r2SCAN predicts that cubic VFeSb (no spin) has a theoretical density of 7.98 g/cm³ and a cohesive energy per atom of 4.07 eV atom⁻¹.

r2SCAN predicts that melt-quenched amorphous Co66Si20B14 (remark: a learned potential made the glass) has a mass per unit volume of 7.54 g/cm³.

r2SCAN gives Al2 K1 O6 Sb1 (space group I4/mmm) a theoretical density of 5.13 g/cm³, an energy relative to competing phases of 318 meV per atom and a cohesive energy per atom of 4.99 eV atom⁻¹.

r2SCAN predicts that Cu1 Ga1 O6 Sn2 (space group R3) has a theoretical density of 6.859 g/cm³, an avg. NN distance r_NN of 2.007 Å, an a-axis lattice constant of 5.311 Å, a lattice parameter c of 13.88 Å and a mean distance between the gallium site and the 6 closest atoms of 2.029 Å.

r2SCAN predicts that H8 Mn8 Sn1 Ti11 (space group C2/m) has a theoretical density of 5.48 g/cm³, a cohesive energy per atom of 3.84 eV atom⁻¹ and a density of states at the Fermi energy of 0.64 per eV per atom.

r2SCAN gives Au2 Ir1 O3 (space group C2/m) a theoretical density of 12.48 g/cm³, an energy relative to competing phases of 158 meV per atom, a cohesive energy per atom of 4.10 eV atom⁻¹ and a density of states at the Fermi energy of 0.20 per eV per atom.

r²SCAN+rVV10 gives glassy Ge44Se36Ga20 (remark: a learned potential made the glass) a mass per unit volume of 4.95 g/cm³.

r2SCAN gives O9 Pa2 Sn4 (space group I4/m) a theoretical density of 6.49 g/cm³, an energy relative to competing phases of 54 meV per atom and a cohesive energy per atom of 5.91 eV atom⁻¹.

r2SCAN predicts that melt-quenched amorphous Fe71B24W5 (remark: a learned potential made the glass) has a mass per unit volume of 8.13 g/cm³.

r2SCAN predicts that Al3 Pu1 (space group R-3m) has a theoretical density of 7.01 g/cm³. Measurements on Al3 Pu1 (hexagonal, P63/mmc) find a density of 6.894 g/cm³ (form stable below 1188 K, X-ray density).

PBEsol gives Co3BeSi4 (space group I-4m2) a theoretical density of 5.37 g/cm³, an energy relative to competing phases of 35 meV per atom and a density of states at the Fermi energy of 0.44 per eV per atom.

r²SCAN+rVV10 predicts that Ga1 Li1 Mg2 Te4 (space group I-4) has a theoretical density of 4.21 g/cm³, an energy relative to competing phases of 15 meV per atom and a cohesive energy per atom of 3.15 eV atom⁻¹.

r²SCAN+rVV10 predicts that As4 Ni5 (space group Pmn2_1) has a theoretical density of 8.06 g/cm³, a cohesive energy per atom of 4.37 eV atom⁻¹ and a density of states at the Fermi energy of 0.462 per eV per atom.

r2SCAN predicts that delta-MoN (space group P6_3mc) has a theoretical density of 9.09 g/cm³, a cohesive energy per atom of 5.72 eV atom⁻¹ and a density of states at the Fermi energy of 0.34 per eV per atom. In experiments on MoN (hexagonal), the density is 9.18 g/cm³ (theoretical (full) density).

r2SCAN gives Al2RhO5 (space group C2/c) a theoretical density of 5.37 g/cm³, an energy relative to competing phases of 55 meV per atom and a cohesive energy per atom of 5.72 eV atom⁻¹.

r2SCAN gives TcOsB4 (space group P-6m2) a theoretical density of 10.24 g/cm³, an energy relative to competing phases of -33 meV per atom, a cohesive energy per atom of 6.91 eV atom⁻¹ and a density of states at the Fermi energy of 0.14 per eV per atom.

r2SCAN gives Hf1 Rh1 (space group Pm-3m) a theoretical density of 13.56 g/cm³, an energy relative to competing phases of 71 meV per atom, a cohesive energy per atom of 6.78 eV atom⁻¹ and a density of states at the Fermi energy of 0.86 per eV per atom.

r²SCAN+rVV10 gives Br3 K1 Mg1 (space group Cmcm) a theoretical density of 3.66 g/cm³, an energy relative to competing phases of 14 meV per atom and a cohesive energy per atom of 3.26 eV atom⁻¹.

PBEsol predicts that Fe1 Ir1 Nb4 Ta2 (space group Pm) has a theoretical density of 12.50 g/cm³, an avg. NN distance r_NN of 2.591 Å, an a-axis lattice constant of 5.081 Å, a b of 5.049 Å, a lattice parameter c of 5.082 Å and a β (conventional cell) of 90.01 °.

r²SCAN+rVV10 predicts that InAsO3 (space group R3m) has a theoretical density of 5.14 g/cm³, an energy relative to competing phases of 51 meV per atom and a cohesive energy per atom of 4.40 eV atom⁻¹.

r2SCAN gives H1 Li3 O5 Te1 (space group P-1) a theoretical density of 4.09 g/cm³, an energy relative to competing phases of 39 meV per atom and a cohesive energy per atom of 4.02 eV atom⁻¹.

r2SCAN predicts that ScMg4 (space group R-3m) (remark: elastically unstable) has a theoretical density of 2.03 g/cm³.

r²SCAN+rVV10 predicts that 3R-MoSe2 has a theoretical density of 6.81 g/cm³, an energy relative to competing phases of -235 meV per atom and a cohesive energy per atom of 4.56 eV atom⁻¹. Experimentally, MoSe2 (2H, P63/mmc) has a density of 6.9 g/cm³. Experimentally, MoSe2 (P63/mmc) has a cohesive energy of 4.55 eV per atom (heats of formation).

r2SCAN gives cubic PtBi2 a theoretical density of 13.10 g/cm³, an avg. NN distance r_NN of 2.800 Å, an a-axis lattice constant of 6.774 Å and a mean distance between the bismuth site and the 4 closest atoms of 2.857 Å. In the lab, it shows a density of 13.526 g/cm³ (pyrite, 298 K) and a = 6.68 Å (pyrite type).